First-principles data

crystal; space group; method; result
strontium indium aluminum selenide (Sr2InAlSe5); Cmc21; r2SCAN+rVV10; "Al–Se nearest-neighbor distance 2.34 Å; In–Se nearest-neighbor distance 2.61 Å; Sr–Se nearest-neighbor distance 3.09 Å"
NbS2; R-3m; r2SCAN+rVV10; Nb–S nearest-neighbor distance 2.48 Å
TlHgInCl2; P21/m; r2SCAN+rVV10; "In–Cl nearest-neighbor distance 2.87 Å; Tl–Cl nearest-neighbor distance 3.00 Å; Hg–In nearest-neighbor distance 3.21 Å"
LuO(NO3); Aem2; r2SCAN+rVV10; "N–O nearest-neighbor distance 1.19 Å; Lu–O nearest-neighbor distance 2.17 Å"
sodium lithium scandium sulfide (NaLi2Sc3S6); C2/m; DFT-r2SCAN; "Sc–S nearest-neighbor distance 2.56 Å; Li–S nearest-neighbor distance 2.67 Å; Na–S nearest-neighbor distance 2.76 Å"
sodium tin chloride (Na2Sn3Cl8); C2/m; r2SCAN+rVV10; "Sn–Cl nearest-neighbor distance 2.70 Å; Na–Cl nearest-neighbor distance 2.73 Å"
K3Os(SO2)(CN)4·H2O; P-1; r2SCAN+rVV10; "O–H nearest-neighbor distance 0.97 Å; C–N nearest-neighbor distance 1.17 Å; O–S nearest-neighbor distance 1.49 Å; Os–C nearest-neighbor distance 2.01 Å; K–O nearest-neighbor distance 2.72 Å"
francium praseodymium telluride (FrPrTe2); R-3m; r2SCAN+rVV10; "Pr–Te nearest-neighbor distance 3.22 Å; Fr–Te nearest-neighbor distance 3.86 Å"